{"compound": "monoclinic In₂B₂N₂SbAs", "space_group": "#8", "method": "r2SCAN+SOC", "unit cell volume (16 atoms) [Å³]": 257.6}
{"compound": "monoclinic PdSeS", "space_group": "#9", "method": "r2SCAN+rVV10", "unit cell volume [Å³]": 516.5, "number of atoms in the cell": 24}
{"compound": "orthorhombic Sr₂BaO₃", "space_group": "#71", "method": "GGA-PBEsol", "unit cell volume [Å³]": 228.8, "number of atoms in the cell": 12}
{"compound": "Cs2N2F", "space_group": "C2/m", "method": "AM05", "unit cell volume (10 atoms) [Å³]": 247.8}